DFT results

At the r2SCAN+rVV10 level, Ca2ScHfSb4 [P2/m] shows an elastic constant (C11) of 92.9 GPa, an elastic constant (C12) of 31.3 GPa, an elastic constant (C13) of 47.0 GPa, an elastic constant (C22) of 93.3 GPa, an elastic constant (C23) of 47.1 GPa and an elastic constant (C33) of 83.3 GPa. At the DFT (r2SCAN) level, AuAgSc3 [Cmcm, orthorhombic] shows an elastic constant (C11) of 131 GPa, an elastic constant (C12) of 71.9 GPa, an elastic constant (C13) of 58.0 GPa, an elastic constant (C22) of 109 GPa, an elastic constant (C23) of 72.0 GPa and an elastic constant (C33) of 132 GPa. According to r2SCAN+rVV10, C16H20MnN8O6 [P-1, triclinic] has an elastic constant (C11) of 28.1 GPa, an elastic constant (C12) of 14.6 GPa, an elastic constant (C13) of 26.2 GPa, an elastic constant (C22) of 21.0 GPa, an elastic constant (C23) of 16.5 GPa and an elastic constant (C33) of 96.1 GPa. At the r2SCAN+rVV10 level, SnLa2Se5 [Pbam, orthorhombic] shows an elastic constant (C11) of 94.2 GPa, an elastic constant (C12) of 42.6 GPa, an elastic constant (C13) of 58.2 GPa, an elastic constant (C22) of 114 GPa, an elastic constant (C23) of 55.2 GPa and an elastic constant (C33) of 124 GPa. At the DFT (r2SCAN) level, Ir2RhFe3 [Cmmm, orthorhombic] shows an elastic constant (C11) of 413 GPa, an elastic constant (C12) of 98.4 GPa, an elastic constant (C13) of 219 GPa, an elastic constant (C22) of 410 GPa, an elastic constant (C23) of 219 GPa and an elastic constant (C33) of 296 GPa. At the r2SCAN+rVV10 level, C9H14ClNO4 [P-1, triclinic] shows an elastic constant (C24) of -3.0 GPa, an elastic constant (C25) of 1.0 GPa, an elastic constant (C26) of 2.3 GPa, an elastic constant (C34) of 2.8 GPa, an elastic constant (C35) of 3.1 GPa and an elastic constant (C36) of 0.2 GPa. According to DFT (r2SCAN), InZn3Ti4 [P4/mmm, tetragonal] has an elastic constant (C11) of 165 GPa, an elastic constant (C12) of 92.1 GPa, an elastic constant (C13) of 73.8 GPa, an elastic constant (C33) of 185 GPa, an elastic constant (C44) of 100 GPa and an elastic constant (C66) of 81.7 GPa. At the DFT (r2SCAN) level, Ag7Pd [Fm-3m, cubic] shows an elastic constant (C11) of 139 GPa, an elastic constant (C12) of 99.5 GPa and an elastic constant (C44) of 51.2 GPa.